- La2LuZr5S11 (Cm): r2SCAN magnetic moment 0.00 μB per formula unit
- CrMn2Ru3 (C2/c): r2SCAN net magnetic moment 0.00 μB per formula unit
- LiGaSiTe4 (I-4): r2SCAN+rVV10 magnetic moment per formula unit 0.00 μB
- NpS2 (P4/nmm): WC (remark: another spin order may be lower) magnetic moment 3.52 μB/formula unit
- RbMo2O6 (Cmmm): r2SCAN net moment 0.00 μB per formula unit
- barium zinc oxysulfide (BaZnOS) (Cmcm): r2SCANh magnetic moment 0.00 μB per formula unit
- barium bismuthate (BaBiO3) (Pnnm): r2SCAN net magnetic moment 0.00 μB/formula unit
- RhVO4 (P21212): r2SCAN+U total magnetic moment per formula unit 0.00 μB
- BaAgSb (P63/mmc): r2SCAN total magnetic moment per formula unit 0.00 μB
- Sr2YN2 (P-3m1): r2SCAN+rVV10 net magnetic moment per formula unit 0.00 μB
- Ba3P6O6N8 (P-3): r2SCAN+rVV10 magnetic moment 0.00 μB/formula unit
- LiSc5S8 (P-1): r2SCAN magnetic moment 0.00 μB per formula unit